Computed values

DFT-r2SCAN run on Zr5Sn3S in P63/mcm, (0001) surface, ending in half a plane of Zr2S over Zr3Sn3 finished: surface energy = 1.51 J/m2